Mg₂CoTa₂O₈ (space group C2/c) by derived from displacements and Berry phases for the dielectric response (r2SCAN) -> ω_min of the polar optical modes 121 cm-1